When Cl on S's site in Ba2TiS4 [Pnma] (site 4c at 0.02 0.25 0.91, in the growth that favours it most) is calculated with r2SCAN+rVV10 with HSE06 band edges (remark: further charges may be stable), the E_f(q = +1, EF = E_VBM) is -0.90 eV and the E_f(q = 0, EF = E_VBM) is 1.35 eV.